Simulation summary

## tetragonal ordered Ge0.5Sn0.5O2 (I4_1md, #109)
PBE results
unit cell volume: 267.6 Å³
number of atoms in the cell: 24